substitutional C on the Si site at the CaF<sub>2</sub>/Si(111) interface, 1.95×10¹⁴ atoms/cm² by HSE06 (remark: an idealized interface; this method failed its lab check) => segregation energy (from the interior of Si) -0.02 eV, potential step from the dopant (rise of CaF2's bands against Si's) 0.02 eV
Ge(001)/NiGe(010) heterointerface with B atoms occupying Ge sites, 1.55×10¹⁴ atoms/cm² by HSE06 (remark: an idealized interface; the same calculation in r2SCAN failed its lab check) => segregation energy (from the interior of Ge) -0.84 eV, segregation energy (from the interior of NiGe) -0.95 eV, partition energy (inside NiGe less inside Ge) 0.11 eV
substitutional Te on the Si site at the GaP/Si(001) interface, 0.84×10¹⁴ atoms/cm² by r2SCAN => segregation energy (from the interior of Si) -0.07 eV
interstitial fluorine segregated at the Sc<sub>3</sub>Si<sub>5</sub>(11-20)/Si(001) interface, 1.12×10¹⁴ atoms/cm² by HSE06 (remark: another sort of site lies lower; an idealized interface; the same calculation in r2SCAN failed its lab check) => segregation energy (from the interior of Si) -2.34 eV, segregation energy (from the interior of Sc3Si5) -0.77 eV, partition energy (inside Sc3Si5 less inside Si) -1.57 eV, shift of the electron barrier (doped less clean) 0.16 eV
S-on-As or S-on-P substitutional defect at the interface of In<sub>0.5</sub>Ga<sub>0.5</sub>As on (001) InP, 0.72×10¹⁴ atoms/cm² by r2SCAN => segregation energy (from the interior of InP) -0.04 eV, segregation energy (from the interior of In0.5Ga0.5As) -0.06 eV
B in place of Ge or Si at the interface of NiSi0.5Ge0.5(10-1) on Si0.5Ge0.5(111), 0.94×10¹⁴ per cm² by r2SCAN (remark: an idealized interface; this method failed its lab check) => segregation energy (from the interior of Si0.5Ge0.5) -0.62 eV, segregation energy (from the interior of NiSi0.5Ge0.5) -0.96 eV
Se_Ge or Se_Si substitutional defect at the NiSi<sub>0.5</sub>Ge<sub>0.5</sub>(010)/Si<sub>0.5</sub>Ge<sub>0.5</sub>(001) interface, 0.81×10¹⁴ atoms/cm² by r2SCAN (remark: a nearly equal site gives another shift; an idealized interface; this method failed its lab check) => segregation energy (from the interior of Si0.5Ge0.5) -1.29 eV, segregation energy (from the interior of NiSi0.5Ge0.5) -0.61 eV, shift of the electron barrier (doped less clean) -0.07 eV
Mo dopant on the interfacial Co site of the CoSi<sub>2</sub>(001)/Si<sub>0.5</sub>Ge<sub>0.5</sub>(001) contact, 1.62×10¹⁴ atoms/cm² by HSE06 (remark: the contact is strongly strained; a lone dopant may differ; an idealized interface; the same calculation in r2SCAN failed its lab check) => segregation energy (from the interior of CoSi2) -0.18 eV
Si<sub>0.75</sub>Ge<sub>0.25</sub>/Si(001) heterojunction with B on an interfacial Ge or Si site, 1.69×10¹⁴ atoms/cm² by HSE06 (remark: the alloy is an ordered stand-in) => segregation energy (from the interior of Si) -0.11 eV, segregation energy (from the interior of Si0.75Ge0.25) 0.03 eV, partition energy (inside Si0.75Ge0.25 less inside Si) -0.13 eV
Ti in place of Ni at the interface of NiSi(001) on Si(001), 1.12×10¹⁴ per cm² by HSE06 (remark: the contact is strongly strained; an idealized interface; the same calculation in r2SCAN failed its lab check) => segregation energy (from the interior of NiSi) -1.88 eV
interstitial fluorine atom at the interface of In<sub>0.5</sub>Al<sub>0.5</sub>As grown on (001)-oriented InP, 1.43×10¹⁴ atoms/cm² by r2SCAN => segregation energy (from the interior of InP) -0.59 eV, segregation energy (from the interior of In0.5Al0.5As) 0.00 eV, partition energy (inside In0.5Al0.5As less inside InP) -0.59 eV
Cl as an interstitial at the interface of C49-TiSi2(010) on Si0.5Ge0.5(001), 1.62×10¹⁴ per cm² by HSE06 (remark: a lone dopant may differ; an idealized interface; the same calculation in r2SCAN failed its lab check) => segregation energy (from the interior of Si0.5Ge0.5) -2.99 eV, segregation energy (from the interior of C49-TiSi2) -6.82 eV, partition energy (inside C49-TiSi2 less inside Si0.5Ge0.5) 3.83 eV, shift of the electron barrier (doped less clean) 0.20 eV
Ge in place of Si at the interface of NiSi(001) on Si(001), 1.12×10¹⁴ per cm² by r2SCAN (remark: the contact is strongly strained; an idealized interface; this method failed its lab check) => segregation energy (from the interior of Si) -0.06 eV, segregation energy (from the interior of NiSi) -0.49 eV, partition energy (inside NiSi less inside Si) 0.43 eV
interfacial Pd_Mo in MoSi<sub>2</sub>(110)/Si(001), 0.56×10¹⁴ atoms/cm² by r2SCAN (remark: another sort of site lies lower; a nearly equal site gives another shift; an idealized interface; this method failed its lab check) => segregation energy (from the interior of MoSi2) -1.44 eV, shift of the electron barrier (doped less clean) 0.01 eV
SiO<sub>2</sub>/Si(001) rough interface with Ga substituted for Si, 1.69×10¹⁴ atoms/cm² by HSE06 (remark: an idealized interface; this method failed its lab check) => segregation energy (from the interior of Si) -0.23 eV
C segregated at the SiO<sub>2</sub>/Si(001) interface on the Si site, graded interface model, 1.69×10¹⁴ atoms/cm² by r2SCAN (remark: an idealized interface; this method failed its lab check) => segregation energy (from the interior of Si) -0.68 eV, potential step from the dopant (rise of SiO2's bands against Si's) -0.03 eV